MnCoNiGa [P42/mmc], (100) surface by RPBE -> energy of hydrogen adsorption with the revised Perdew–Burke–Ernzerhof (RPBE) functional -0.67 eV, energy of nitrogen adsorption with the revised Perdew–Burke–Ernzerhof (RPBE) functional -0.99 eV, RPBE adsorption energy difference E_ads(H) − E_ads(N) 0.31 eV
MgSe(100) [Fm-3m]/LaN(100) [Fm-3m], coincidence cell 2 by r²SCAN+rVV10 -> work of separation 0.614 J/m², shortest interatomic distance across the interface 2.08 Å, interface dipole 1.23 eV
InGa2Sn2 [P4/mbm, no. 127] by r2SCAN meta-GGA -> reflectance at 450 nm 87 %, reflectance at 550 nm 86 %, reflectance at 633 nm 86 %, reflectance at 650 nm 86 %
LuNiBC [P4/nmm, no. 129] by r²SCAN+rVV10 -> ρ_calc 9.46 g/cm³, energy relative to competing phases -45 meV per atom, cohesion energy 6.54 eV atom⁻¹, total density of states (TDOS) at EF 0.16 per eV per atom
CoPt2Ni [R-3m, no. 166], (11-20)-oriented surface, d_slab = 6.7 Å by HISS (remark: doubtful: it includes the strain energy of another functional's geometry) -> surface energy 2.00 J/m²
YMgIn [P6_3/mmc, no. 194] by r2SCAN meta-GGA -> distance between the nearest yttrium and indium atoms 3.01 Å, nearest-neighbour Mg–Mg distance 3.18 Å
a-Si0.7B0.3O1.85 in contact with GaN by r²SCAN with hybrid band edges (remark: a learned potential made the glass; this method failed a lab check: barrier for electrons) -> conduction-edge offset (Si0.7B0.3O1.85 minus GaN) 4.288 eV
MoTe2 [P-62c], (0001) surface by r2SCAN meta-GGA -> surface IP 5.05 eV; vs experiment: MoTe2 (P63/mmc): surface ionisation energy 4.9 eV ((0001) face, photoemission)
ZnTe(100) [F-43m]/La4O4Se3(100) [Amm2] by r²SCAN+rVV10 with HSE06 band edges -> VBM of ZnTe relative to La4O4Se3 1.17 eV, CBM of ZnTe relative to La4O4Se3 0.971 eV
Ca2Ga3Al [Cm, no. 8] by r2SCAN meta-GGA -> electronic DOS at the Fermi energy 0.26 per eV per atom
KMgAuSe2 [Cmme, no. 67] by r²SCAN+rVV10 -> me* 0.37 mₑ
Cs6TlGaSb4 [P-1, no. 2], (010)-oriented surface by r2SCAN meta-GGA -> surface energy 0.17 J/m²
GeO2(100) [P4_2/mnm]/SrCuAs(0001) [P6_3/mmc], coincidence cell 3 by r²SCAN+rVV10 -> work of separation 1.55 J/m², shortest interatomic distance across the interface 2.46 Å, interface dipole 3.67 eV
RbAuNpS3 [Cmcm, no. 63] by r²SCAN+rVV10 -> hole effective mass along the a axis 1.5 mₑ, effective mass of holes in the c direction 1.9 mₑ, hole effective mass along the b axis 16 mₑ
KNa3(SeO3)2 [P-3, no. 147] by r2SCAN meta-GGA -> energy above the convex hull 21 meV per atom, cohesion energy 3.75 eV atom⁻¹, ρ_calc 3.19 g/cm³
SrO2 [I4/mmm, no. 139] by r2SCAN meta-GGA -> F_vib(50 K) 48 meV per atom, F_vib(100 K) 45 meV per atom, F_vib(200 K) 29 meV per atom, F_vib(298 K) 4 meV per atom, F_vib(600 K) -113 meV per atom, F_vib(1000 K) -326 meV per atom